LuThO3Cl (P4/nmm) by optB86b-vdW => heat of formation -3.52 eV/atom
TiRh (P4/mmm, #123) by DFT (r2SCAN) => heat of formation -0.79 eV/atom; vs experimental value: TiRh (phase not stated): formation enthalpy -143 kJ/mol (calorimetry at 1400 K, high-temperature mixing calorimetry)
Tm2Ge2O7 (C2/m, #12) by DFT (r2SCAN) => heat of formation -2.88 eV/atom
Cr2C (Pnnm, #58) by DFT (PBE) => heat of formation -0.11 eV/atom
CsBiCl2F2 (Cmcm, #63) by r²SCAN+rVV10 => heat of formation -2.16 eV/atom
ZrW3Te8 (Pm, #6) by r²SCAN+SOC (remark: doubtful: it includes the strain energy of another functional's geometry) => heat of formation -0.22 eV/atom
Cs2SnGeCl6 (R3m) by r²SCAN+rVV10 => heat of formation -1.65 eV/atom
Ti3Ir2PtGa3 (P-62m, #189) by DFT (r2SCAN) => heat of formation -0.88 eV/atom
In3As2Sb (P3m1, #156) by vdW-DF-cx (remark: doubtful: it includes the strain energy of another functional's geometry) => heat of formation -0.14 eV/atom
ZrTa3C4 (C2/m, #12) by DFT (r2SCAN) => heat of formation -0.79 eV/atom
InB3P4 (P-4m2, #115) by DFT-LDA => heat of formation -0.14 eV/atom
CsPaSe3 (Cmcm, #63) by r²SCAN+rVV10 => heat of formation -1.62 eV/atom
Ba4Cu7Ge3P13 (R3c) by DFT (r2SCAN) => heat of formation -0.56 eV/atom
Co2CrAl (Fm-3m, #225) by r²SCAN+rVV10 => heat of formation -0.20 eV/atom
Na2Ba2OTe2 (I4/mmm, #139) by hybrid DFT (HSE06) => heat of formation -1.64 eV/atom
CrFeRh2 (Pmmm) by DFT (PBEsol) (remark: doubtful) => heat of formation -0.06 eV/atom
TiSiAs (P4/nmm, #129) by DFT (r2SCAN) => heat of formation -0.66 eV/atom
SrZrN2 (P4/nmm, #129) by r²SCAN+rVV10 => heat of formation -1.62 eV/atom
TiPtSi (F-43m, #216) by PET-OMAD-S (machine-learned potential) => heat of formation -0.98 eV/atom
YCr2Si2C (P4/mmm, #123) by DFT (r2SCAN) => heat of formation -0.45 eV/atom
TlAgOF2 (Pnma, #62) by DFT (PBE) => heat of formation -1.08 eV/atom
Th3C2As (P-3m1, #164) by DFT (r2SCAN) => heat of formation -0.82 eV/atom
BeTh3O7 (C222_1, #20) by DFT (r2SCAN) => heat of formation -3.88 eV/atom
U3Rh2PtZn3 (P-62m, #189) by DFT (r2SCAN) => heat of formation -0.55 eV/atom